DFT results

formula & space group & case & method & result \\
\hline
Sr2WN3 & P-1 & - & r2SCAN meta-GGA & electron polaron coupling constant α 1.82; electron polaron stabilization energy 69 meV; electron-polaron mass m$_{pol}$ 1.1 m_0; hole polaron coupling constant (Froehlich alpha) 4.20; binding energy of the hole polaron 168 meV; polaron effective mass m$_p$* (holes) 14 m_0 \\
CsPdBr3 & C2/m & +3% biaxial strain in the (100) plane & DFT (PBEsol) & lowest optical phonon frequency at Γ (imaginary shown as negative) 15.57 1/cm \\
La4Ag3Sn & I4/mmm & - & r2SCAN meta-GGA & stiffness coefficient c$_{11}$ 78.9 GPa; stiffness coefficient c$_{12}$ 35.3 GPa; stiffness coefficient c$_{13}$ 49.1 GPa; stiffness coefficient c$_{33}$ 64.3 GPa; stiffness coefficient c$_{44}$ 22.8 GPa; stiffness coefficient c$_{66}$ 8.5 GPa \\
AuSe$_4$S$_2$Br$_2$ & P$\bar{1}$, triclinic & - & r2SCAN+rVV10 & mean atomic volume 26 Å³/atom \\
FeIn$_3$Ti$_2$O$_{10}$ & P2$_1$, monoclinic & - & r2SCAN+U & V$_{zz}$ at the Fe nucleus 2.79 ×10²¹ V/m²; η$_Q$(Fe) 0.99 \\
Cs$_2$PuCl$_6$ & P$\bar{3}$m1, trigonal & - & r2SCAN+U & average Bader charge of Cs 0.89 e; average Bader charge of Pu 2.29 e; average Bader charge of Cl -0.68 e \\
LiInO2 & P3m1 & on the lattice of LiTlO2 & B1WC & calculated E$_g$ (direct) 3.408 eV \\
Pt2Cu3Ga2 & R3m & -1.5% uniaxial strain along [0001] & r2SCAN meta-GGA & calculated E$_g$ 0.0 eV \\